DFT results

r2SCAN gives La4Ge5Si2 (space group P2/m) an elastic constant (C44) of 61.1 GPa, an elastic constant (C55) of 31.7 GPa, an elastic constant (C66) of 63.1 GPa, an elastic constant (C15) of 4.6 GPa, an elastic constant (C25) of 2.1 GPa and an elastic constant (C35) of 5.9 GPa. r2SCAN+U predicts that BaInCrF6 (space group P3m1) has a Curie Weiss temperature of -0.69 K. rVV10 gives Mo2STe3 (space group P-3m1) (biaxial ε_∥ = -2%, (0001) plane) a lowest optical phonon at the zone centre (negative if imaginary) of 14.82 cm⁻¹. HSE06 predicts that LiNbO3-type MgTiO3 (space group R3c) has a theoretical smallest direct gap of 5.248 eV and a hole mass (harmonic mean over directions) of 1.886 m_e. As measured, MgTiO3 (geikielite, R-3) has a band gap of 3.7 eV. r2SCAN+rVV10 predicts that In5Sn2Bi5 (space group C2/m) has a volume of 28.8 Å³/atom. r2SCAN predicts that MgAl2HfN4 (space group Pc) has an electronic permittivity of 4.81, a lowest optical vibration at Γ of 117 cm⁻¹, a highest vibration at Γ, with the longitudinal shift of 848 cm⁻¹ and a mean frequency of the polar vibrations of 536 cm⁻¹. r2SCAN gives Ba8ZnSn2 (space group C2/m) a net magnetic moment of 0.00 μB/atom. HSE06 gives Rb2InBiBr6 (space group R3) a volume of 41.4 Å³/atom. r2SCAN gives Ti2Fe2RhIrGa2 (space group P-4m2) a mean Bader charge (Ti) of 1.46 e, a mean Bader charge (Fe) of -0.28 e, a mean Bader charge (Rh) of -1.28 e, a mean Bader charge (Ir) of -1.68 e and a mean Bader charge (Ga) of 0.30 e. r2SCAN+rVV10 predicts that Mg2CdSnCl8 (space group P2/m) has a formation energy of -1.72 eV/atom. HSE06 gives Y2IrSi2 (space group C2/m) (remark: doubtful: it includes the strain energy of another functional's geometry) a formation energy of -1.10 eV/atom. r2SCAN gives KLiTiO3 (space group Cmcm) a r2SCAN gap without the coupling of 3.92 eV. r2SCAN with the coupling to phonons predicts that In4SeS4 (space group I4/m) has a Sommerfeld coefficient γ in r2SCAN of 6.53 mJ/(mol K²). PET-MAD-S 1.6 (machine-learned potential) predicts that ZnAl6SiN8 (space group P-42m) has a bulk modulus of 195 GPa. PBEsol predicts that Ni2AsS (space group P-6m2) has a volume of 13.4 Å³/atom. PET-OMAD-S (machine-learned potential) predicts that Ta2NbPd6Al3 (space group Cmmm) has a transverse speed of sound in a polycrystal of 2.517 km/s and an elastic Debye temperature of 341.8 K. PBEsol gives KAlTe2 (space group P42/m) (-3% biaxial strain in the (001) plane) a hole mass (harmonic mean over directions) of 0.817 m_e, an energy relative to the unstrained cell of 4.821 meV/atom and a mean in-plane stress, positive in tension of -0.504 GPa. r2SCAN+rVV10 predicts that C16H20NiO10 (space group P-1) has a Curie Weiss temperature of -3.2 K. r2SCAN+rVV10 predicts that single-layer ZrSe2 on a HfTe2 electrode has a unrelaxed work of separation of 0.245 J/m², a spacing of 3.505 Å, a work function of the contact of 4.860 eV and a change of vacuum level on adding the sheet of 0.344 eV. r2SCAN+rVV10 with HSE06 band edges gives a chlorine-on-oxygen antisite defect (Cl_O) in ScOCl (space group Pmmn) (remark: further charges may be stable) a unpaired electrons (charge +1) of 0.00, a unpaired electrons (charge 0) of 1 and a unpaired electrons (charge -1) of 0.00. r2SCAN predicts that TbFe2Si2 (space group I4/mmm) has a plasma frequency of 3.94 eV, a rms Fermi velocity of 6.00 ×10⁵ m/s, a resistivity times mean free path of 21.9 ×10⁻¹⁶ Ω m², a lowest plasma frequency of 3.43 eV, a highest plasma frequency of 4.80 eV and a resistivity times mean free path along best axis of 16.7 ×10⁻¹⁶ Ω m². r2SCAN+rVV10 with HSE06 band edges predicts that P21/c MoO2(010) on Fm-3m ZrO2(111) (remark: this method failed a lab check: a barrier's change between two metals on one substrate) has an electron barrier of 2.19 eV and a hole barrier of 2.81 eV. r2SCAN gives Mo on W's site next to N on Se's site in 2H-WSe2 (space group P63/mmc) a transition level above valence band (0/-1) of 0.24 eV. r2SCAN predicts that MgPdTeO6 (space group P-31c) (at 600 K) has a median speed (heat carriers along the best direction) of 2.8 km/s and a median lifetime (heat carriers along the best direction) of 5.9 ps. r2SCAN+rVV10 predicts that KCuUSe3 (space group Cmcm) has a theoretical band gap of 0.41 eV. r2SCAN predicts that Na5Sm4Si4O16F (space group I-4) has a powder d of 0.18 pm/V, a largest d with pump and harmonic polarised alike of 0.25 pm/V and a Miller ratio of 0.023 pm/V. r2SCAN+rVV10 predicts that a body-centered cubic Li(100)/orthorhombic YGe(111) stack has a work of separation of 1.30 J/m², a shortest distance across of 2.52 Å and a contact potential of -0.730 eV. r2SCAN+rVV10 gives CoMnTe (space group Cmcm) a largest spin moment within a sphere of 3.46 μB. r2SCAN predicts that Fe3PtPd2 (space group Cmmm) has a lowest optical phonon at the zone centre (negative if imaginary) of 95.49 cm⁻¹. r2SCAN+rVV10 gives UCl2F (space group Cmcm) an energy above hull of 84 meV/atom, a cohesive energy of 5.21 eV/atom, a density of 5.59 g/cm³ and a formation energy with spin-orbit coupling of -2.784 eV/atom. rVV10+SOC predicts that Ga3AlP2Sb2 (space group Cmm2) (+4.5% uniaxial strain along [001]) has a volume of 26.0 Å³/atom. r2SCAN predicts that Nb3Rh2Pd (space group P4/mmm) has a states at the Fermi level per eV per atom of its element (Nb 4d) of 1.03, a states at the Fermi level per eV per atom of its element (Rh 4d) of 0.40 and a states at the Fermi level per eV per atom of its element (Pd 4d) of 0.25.